compound & space group & theory & result \\
\hline
Mg$_2$Rh & P$\bar{3}$m1 & PET-OMat-S (machine-learned potential) & cell volume 100.2 Å³; number of formula units Z 2; volume per atom 16.70 Å³ \\
Ca3Au3Si & C2/m & r2SCAN & cell volume 656.0 Å³; number of formula units Z 4 \\
Zr$_2$SiGe & P2$_1$/m & SevenNet-l3i5 (machine-learned potential) & cell volume (8 atoms) 147.3 Å³; volume per atom 18.42 Å³ \\
WMo$_3$ & Immm & PBEsol & cell volume 123.4 Å³; number of formula units Z 2 \\
B$_6$N$_5$P & R32 & GFN1-xTB (tight binding) & cell volume (hexagonal axes) 368.7 Å³; number of formula units Z 3 \\
ZnSc$_8$Hf$_3$Ti$_4$N$_{16}$ & R3m & r2SCAN & cell volume (hexagonal axes) 1040 Å³; number of formula units Z 3 \\
Ni$_3$H$_2$Se & I4/mmm & PBEsol & cell volume (24 atoms) 235.7 Å³; volume per atom 9.820 Å³ \\
Ti2Cr2CN3 & Cmm2 & PBEsol & cell volume (16 atoms) 142.5 Å³ \\
Sc$_2$BiO & P4/nmm & PBEsol & cell volume (8 atoms) 146.0 Å³; volume per atom 18.25 Å³ \\
SmAgPb & P63mc & PBEsol & cell volume (Z = 2) 152.8 Å³ \\
CaO$_6$Cl$_2$ & C2/c & r2SCAN & cell volume (Z = 4) 507.9 Å³ \\
SrAg$_3$Ga$_2$ & C2/m & r2SCAN & cell volume (Z = 4) 513.5 Å³ \\
Ti$_2$NbC & C2/m & r2SCAN & cell volume 114.3 Å³; number of atoms in the cell 8; volume per atom 14.29 Å³ \\
C$_6$H$_6$Ga$_2$F$_2$O$_4$ & P$\bar{1}$ & SevenNet-0+D3(BJ) (machine-learned potential) & cell volume (20 atoms) 213.6 Å³ \\
La4In5Se13 & Pbam & PBEsol & cell volume 1158 Å³; number of formula units Z 2 \\
ZrPtGe & F$\bar{4}$3m & PBE & cell volume 240.0 Å³; number of formula units Z 4; volume per atom 20.00 Å³ \\